Calculations on InN (F-43m) with SevenNet-l3i5 (machine-learned potential) yield a unit-cell volume (8 atoms) of 129.5 Å³. Calculations on LaTaN$_{2}$O (P3$_{2}$21, trigonal) with HSE06 yield a unit-cell volume of 197.5 Å³, a number of formula units Z of 3 and a volume per atom of 13.17 Å³. With r2SCAN, we obtain for CaMgSi$_{2}$ (Pnma, orthorhombic) a unit-cell volume (Z = 4) of 336.5 Å³. Calculations on Mg$_{8}$SSe$_{7}$ (P3m1, trigonal) with PBEsol yield a unit-cell volume of 410.7 Å³ and a number of formula units Z of 1. Calculations on KLi$_{2}$Cu$_{3}$N$_{2}$ (C2, monoclinic) with r2SCAN yield a unit-cell volume of 243.8 Å³ and a number of atoms in the cell of 16. With r2SCAN+rVV10, we obtain for BaCdSbF (P4/nmm, tetragonal) a unit-cell volume of 204.0 Å³ and a number of formula units Z of 2. Calculations on HfCo$_{6}$Ge$_{6}$ (P6/mmm, hexagonal) with MACE-MPA-0 (machine-learned potential) yield a unit-cell volume (13 atoms) of 173.1 Å³. With r2SCAN, we obtain for La$_{2}$Co$_{2}$AlSi (P4mm, tetragonal) a unit-cell volume (6 atoms) of 124.2 Å³. With LDA, we obtain for ScInS$_{3}$ (Cmc2$_{1}$, orthorhombic) a unit-cell volume of 442.4 Å³ and a number of formula units Z of 4. With r2SCAN+rVV10, we obtain for CaNiOsSi2 (I-4m2) a unit-cell volume (10 atoms) of 158.7 Å³. With PET-MAD-S 1.6 (machine-learned potential), we obtain for Y$_{3}$AlN$_{4}$ (P-43m, cubic) a unit-cell volume (8 atoms) of 128.2 Å³. With PBEsol, we obtain for MgSn$_{3}$Se$_{4}$ (Cmmm, orthorhombic) a unit-cell volume of 400.7 Å³, a number of formula units Z of 2 and a volume per atom of 25.05 Å³. Calculations on Zr3Ir2Si3 (Cmcm) with r2SCAN yield a unit-cell volume (Z = 4) of 532.2 Å³. With MACE-MPA-0 (machine-learned potential), we obtain for TaWN$_{2}$ (Cm, monoclinic) (remark: doubtful: it relaxed to a cell whose proportions differ from the given one's by over 8%) a unit-cell volume (16 atoms) of 193.3 Å³. With r2SCAN, we obtain for Sb$_{6}$O$_{13}$ (P2$_{1}$/m, monoclinic) a unit-cell volume (Z = 2) of 548.3 Å³. Calculations on CaNi$_{4}$P$_{3}$ (P4/mmm, tetragonal) with r2SCAN+rVV10 yield a unit-cell volume of 104.2 Å³ and a number of atoms in the cell of 8.